DFT results

formula; space group; theory; result
PbLu2I2; R-3m; rVV10; "conventional cell volume (hexagonal axes) 517.7 Å³; number of formula units Z 3"
HgB2O3F2; P31m; r²SCAN+rVV10; "unit cell volume 74.96 Å³; number of atoms in the cell 8; volume per atom 9.370 Å³"
Co3BeTa2; R-3m; PBEsol; unit cell volume (hexagonal axes, Z = 3) 213.4 Å³
Al2B2N3As; R3m; PBE+D4; "cell volume V (hexagonal axes) 244.8 Å³; number of atoms in the cell 24"
ZrHf2S6; C2/m; PET-OMAD-S+D3(BJ) (machine-learned potential); "cell volume 365.7 Å³; number of atoms in the cell 18; volume per atom 20.31 Å³"
Hf3CN; R3m; MACE-MPA-0 (machine-learned potential); volume of the unit cell (hexagonal axes, Z = 3) 214.8 Å³
C12H10O2PbS2; P2_1/c; r²SCAN+rVV10; unit cell volume (Z = 2) 573.5 Å³
NbN; I41md; MACE-MPA-0 (machine-learned potential); "unit cell volume 88.02 Å³; number of formula units Z 4"
TaHfBa2O6; Fm-3m; LDA; volume of the unit cell (40 atoms) 538.1 Å³
LaCsS2; R3m; vdW-DF3-opt1; "cell volume (hexagonal axes) 379.4 Å³; number of atoms in the cell 12"
Li5PS4Cl2; Amm2; PET-MAD-S 1.6 (machine-learned potential); cell volume V (24 atoms) 443.0 Å³
Sr3FeTiO7; I4mm; r²SCAN+U; "cell volume 305.0 Å³; number of atoms in the cell 24"